{"compound": "Ge15 P8 Se1 Te3", "space_group": "Pm-3n, #223", "method": "r²SCAN+rVV10", "unit cell volume [Å³]": 1091, "number of atoms in the cell": 54}
{"compound": "strontium aluminum sulfide (Sr2AlS3)", "space_group": "P21, #4", "method": "r2SCAN", "unit cell volume [Å³]": 1902, "number of atoms in the cell": 72}
{"compound": "calcium zirconium selenide (Ca6ZrSe8)", "space_group": "Fm-3m, #225", "method": "PET-MAD-S 1.6 (machine-learned potential)", "unit cell volume (60 atoms) [Å³]": 1639}
{"compound": "La2InN3", "space_group": "C2/c", "method": "r2SCAN", "unit cell volume [Å³]": 834.7, "number of formula units Z": 8, "volume per atom [Å³]": 17.39}
{"compound": "HfBi intermetallic", "space_group": "P4/nmm, #129", "method": "r²SCAN+D4", "unit cell volume [Å³]": 107.0, "number of atoms in the cell": 4}
{"compound": "Cu2 F1 Nb1 O4", "space_group": "P21/c, #14", "method": "r2SCAN", "unit cell volume (32 atoms) [Å³]": 359.7, "volume per atom [Å³]": 11.24}
{"compound": "NiCu3 intermetallic", "space_group": "Pmmm, #47", "method": "r2SCAN", "unit cell volume (4 atoms) [Å³]": 44.64, "volume per atom [Å³]": 11.16}
{"compound": "As1 La4 Rb1 Sb2 Te2", "space_group": "R3m, #160", "method": "r²SCAN+rVV10", "unit cell volume (hexagonal axes) [Å³]": 1076, "number of atoms in the cell": 30}
{"compound": "bixbyite-type Tm2S3", "method": "optB88-vdW", "unit cell volume (80 atoms) [Å³]": 1956}
{"compound": "At2 Sn1", "space_group": "P63mc, #186", "method": "r²SCAN+rVV10", "unit cell volume [Å³]": 257.0, "number of atoms in the cell": 6, "volume per atom [Å³]": 42.83}
{"compound": "TaMoW6 intermetallic", "space_group": "P4/mmm, #123", "method": "r2SCAN", "unit cell volume [Å³]": 128.6, "number of formula units Z": 1}
{"compound": "N1 O3 Y4", "space_group": "Pm-3m, #221", "method": "GAM", "unit cell volume [Å³]": 116.1, "number of atoms in the cell": 8}
{"compound": "Pd2Cu4Sn intermetallic", "space_group": "P4/nmm, #129", "method": "r2SCAN", "unit cell volume [Å³]": 199.4, "number of atoms in the cell": 14}
{"compound": "Cu1 Ge1 N1 S1", "space_group": "P63mc, #186", "method": "LDA", "unit cell volume [Å³]": 150.0, "number of formula units Z": 2, "volume per atom [Å³]": 18.75}
{"compound": "ZnGa2S4", "space_group": "I-42m", "method": "PBE+D4", "unit cell volume [Å³]": 284.0, "number of atoms in the cell": 14, "volume per atom [Å³]": 20.29}
{"compound": "In4Al2NP5", "space_group": "Pm", "method": "MACE-MPA-0 (machine-learned potential)", "unit cell volume (Z = 1) [Å³]": 269.2}
{"compound": "Ge1 S1 Se1", "space_group": "P-3m1, #164", "method": "PBE+D3(BJ)", "unit cell volume (Z = 2) [Å³]": 124.8}
{"compound": "strontium calcium magnesium hydride (SrCaMgH6)", "space_group": "P3m1, #156", "method": "HSE06", "unit cell volume (Z = 1) [Å³]": 101.2}
{"compound": "yttrium indium gallium nitride (YIn2Ga2N5)", "space_group": "Immm, #71", "method": "SevenNet-0 (machine-learned potential)", "unit cell volume [Å³]": 242.6, "number of atoms in the cell": 20}
{"compound": "Pd4Bi4TeSe3", "space_group": "R3", "method": "r2SCAN", "unit cell volume (hexagonal axes) [Å³]": 847.9, "number of atoms in the cell": 36, "volume per atom [Å³]": 23.55}
{"compound": "Cl4 I2 K2 Te1", "space_group": "I4/m, #87", "method": "r²SCAN+rVV10", "unit cell volume (Z = 2) [Å³]": 592.0, "volume per atom [Å³]": 32.89}
{"compound": "Lu2Pt intermetallic", "space_group": "Pnma, #62", "method": "PBEsol", "unit cell volume [Å³]": 269.6, "number of atoms in the cell": 12, "volume per atom [Å³]": 22.46}
{"compound": "ZnHfN2", "space_group": "P3m1", "method": "PBEsol", "unit cell volume [Å³]": 47.66, "number of formula units Z": 1, "volume per atom [Å³]": 11.91}
{"compound": "LaGaBi2", "space_group": "P6/mmm", "method": "r2SCAN", "unit cell volume [Å³]": 713.3, "number of formula units Z": 6, "volume per atom [Å³]": 29.72}
{"compound": "rubidium potassium niobium oxide (RbKNb2O6)", "space_group": "P4/mmm, #123", "method": "r²SCAN+rVV10", "unit cell volume [Å³]": 128.9, "number of formula units Z": 1}
{"compound": "Bi2 Ca1 Ge2", "space_group": "P21/m, #11", "method": "r2SCAN", "unit cell volume (40 atoms) [Å³]": 1203, "volume per atom [Å³]": 30.08}
{"compound": "O7 S1 Sn4", "space_group": "R3, #146", "method": "PBEsol", "unit cell volume (hexagonal axes, Z = 3) [Å³]": 436.2, "volume per atom [Å³]": 12.12}
{"compound": "magnesium ruthenium iridium silicide (Mg2Ru3Ir2Si3)", "space_group": "R-3m, #166", "method": "r2SCAN", "unit cell volume (hexagonal axes, 30 atoms) [Å³]": 390.6}
{"compound": "TmCd3 intermetallic", "space_group": "Pm-3m, #221", "method": "r2SCAN", "unit cell volume (Z = 1) [Å³]": 96.04}
{"compound": "IrCo intermetallic", "space_group": "R-3m, #166", "method": "PBEsol", "remark": "not the ground state", "unit cell volume (hexagonal axes) [Å³]": 74.49, "number of formula units Z": 3, "volume per atom [Å³]": 12.42}
{"compound": "PdB3", "space_group": "P-6m2", "method": "PBEsol", "unit cell volume [Å³]": 34.14, "number of formula units Z": 1}
{"compound": "Bi1 C1 In1 O1 Y6", "space_group": "F-43m, #216", "method": "LDA", "unit cell volume (40 atoms) [Å³]": 851.8}